Simulation summary

With HSE, we obtain for Ce1 Co1 K2 O4 [I4̄] a calculated bandgap energy of 2.77 eV.

With r2SCAN with HSE06 band edges, we obtain for NiB on 6H-SiC(0001) (remark: this method failed its lab check) a Schottky barrier to the conduction band of 1.50 eV and a Schottky barrier to the valence band of 1.40 eV.

Calculations on P-3m1 MgCl2(0001) on Immm Na2PtO2(011), fit 2 with r2SCAN+rVV10 yield an interface separation energy of 0.242 J/m2, a shortest distance across the interface of 2.92 angstrom and an interfacial dipole shift of -0.0458 eV.

With r2SCAN+rVV10, we obtain for Cs2 Te4 Zn3 [Ibam] an E_hull of 0.0 meV per atom, an atomization energy per atom of 2.71 eV per atom, a density of 5.28 g/cm^3 and an energy of formation including the spin-orbit interaction of -0.853 eV per atom.

With r2SCAN+SOC, we obtain for holes in RbCu2TaTe4 [Ama2] (remark: The undoped crystal's own electrons and holes change the coefficient by 10 μV/K or more up to 10¹⁸ per cm³ at 900 K, and the second set's often at heavier doping and lower temperature too. Those values hang on the gap, and on giving electrons and holes the same relaxation time. r2SCAN usually makes a gap too narrow. HSE06 gives these bands a gap of 1.70 eV) a Seebeck coefficient (1e+18 cm⁻³ doping, 900 K) of 675 uV/K, a Seebeck coefficient (1e+19 cm⁻³ doping, 900 K) of 489 uV/K, a Seebeck coefficient (1e+20 cm⁻³ doping, 900 K) of 294 uV/K and a Seebeck coefficient (1e+21 cm⁻³ doping, 900 K) of 116 uV/K.

With r2SCAN+SOC, we obtain for positive charge carriers (holes) in sodalite-type Sr₄Al₆O₁₂(SO₄) [I4̄3m] a Seebeck coefficient (1e+18 cm⁻³ doping, 300 K) of 579 uV/K, a Seebeck coefficient (1e+19 cm⁻³ doping, 300 K) of 382 uV/K, a Seebeck coefficient (1e+20 cm⁻³ doping, 300 K) of 194 uV/K and a Seebeck coefficient (1e+21 cm⁻³ doping, 300 K) of 62 uV/K.

With r²SCAN, we obtain for In5 Ni2 Zr4 [P2/m] (remark: metallic, and in good metals electrons carry most of the heat) a Pugh's ratio B/G of 1.79, a longitudinal wave velocity of 4.75 km/s, a transverse sound velocity of 2.69 km/s, an average sound velocity of 2.99 km/s, a θD of 326 K and a κph,min of 0.76 W/m·K.

With r²SCAN, we obtain for the 119Sn Mössbauer spectrum of Sc3CoAl3Sn2 [P-62m] a Sn isomer shift δ (vs. CaSnO₃ or SnO₂) of 1.73 mm/s, a tin quadrupole splitting Δ of 0.88 mm/s, a tin electric field gradient (Vzz) of -10.6 ×10²¹ V/m² and an EFG asymmetry parameter η at the Sn site of 0.00.